K2Zn2O3 (P21/c) by DFT-r2SCAN => volume of the conventional unit cell 207.1 Å³, number of atoms in the cell 14
orthorhombic Ag2SnTe2S (Cmc2_1, No. 36) by HSE06+D3 => volume of the conventional unit cell (Z = 4) 686.9 Å³
TiGeO4 (P-421m) by MACE-MPA-0 (machine-learned potential) => volume of the conventional unit cell (Z = 2) 121.8 Å³
pyrite-type zinc disulfide by PW91 => volume of the conventional unit cell 217.8 Å³, number of atoms in the cell 12
orthorhombic ordered Zr0.5Ti0.5Ge (Pmma, No. 51) by PET-OMat-S (machine-learned potential) => volume of the conventional unit cell (8 atoms) 143.0 Å³, volume per atom 17.88 Å³
triclinic Cs2Rb2K4PdPt3Te8 (P1, No. 1) by DFT-PBEsol => volume of the conventional unit cell 677.6 Å³, number of formula units Z 1
PbFCl-type SrFI by rev-vdW-DF2 => volume of the conventional unit cell 161.4 Å³, number of atoms in the cell 6
Y2Ag3SnS6 (C2/m) by DFT-r2SCAN => volume of the conventional unit cell 510.0 Å³, number of formula units Z 2
monoclinic Rb3At2IBr3Cl3 (Cm, No. 8) by DFT-r2SCAN => volume of the conventional unit cell (24 atoms) 891.2 Å³
rhombohedral AuAg3 (R-3m, No. 166) by EAM (force field) => volume of the conventional unit cell (hexagonal axes) 203.2 Å³, number of atoms in the cell 12, volume per atom 16.94 Å³
hexagonal Ca2Cu3Al (P6_3/mmc, No. 194) by PET-MAD-S 1.6 (machine-learned potential) => volume of the conventional unit cell (Z = 2) 217.1 Å³
trigonal AsS (arsenic monosulfide) (P-3m1, No. 164) by r2SCAN+D3(BJ) => volume of the conventional unit cell 249.4 Å³, number of formula units Z 6
monoclinic Pb3Sn2S3Se2 (Cm, No. 8) by PET-MAD-S 1.6 (machine-learned potential) => volume of the conventional unit cell 541.1 Å³, number of atoms in the cell 20
Ba2Fe3PdAs4 (Ibam) by DFT-r2SCAN => volume of the conventional unit cell (40 atoms) 867.2 Å³, volume per atom 21.68 Å³
hexagonal ZrTi2 (P6/mmm, No. 191) by DFT-r2SCAN => volume of the conventional unit cell (3 atoms) 58.95 Å³
orthorhombic YNiAl4 (Cmcm, No. 63) by DFT-PBE => volume of the conventional unit cell (Z = 4) 415.9 Å³
hexagonal ZnMoN2 (P6_3mc, No. 186) by DFT-r2SCAN => volume of the conventional unit cell (Z = 2) 84.00 Å³
hexagonal Zr2Ag2AlGa (P-6m2, No. 187) by SevenNet-l3i5 (machine-learned potential) => volume of the conventional unit cell 111.7 Å³, number of atoms in the cell 6
orthorhombic BiTaO4 (bismuth tantalate) (Cmmm, No. 65) by DFT-PBE => volume of the conventional unit cell 174.3 Å³, number of atoms in the cell 12
orthorhombic NiVO4 (Cmcm, No. 63) by DFT-r2SCAN => volume of the conventional unit cell 263.3 Å³, number of formula units Z 4, volume per atom 10.97 Å³
monoclinic PaPuZr2N4 (P2/m, No. 10) by DFT-r2SCAN => volume of the conventional unit cell 107.7 Å³, number of atoms in the cell 8, volume per atom 13.46 Å³
TaNbMo2 (Fm-3m) by DFT-r2SCAN => volume of the conventional unit cell 266.3 Å³, number of formula units Z 4
hexagonal CeNi2Al3 (P6/mmm, No. 191) by DFT-r2SCAN => volume of the conventional unit cell 96.48 Å³, number of formula units Z 1
rhombohedral W3Mo2 (R-3m, No. 166) by EAM (force field) => volume of the conventional unit cell (hexagonal axes) 238.4 Å³, number of formula units Z 3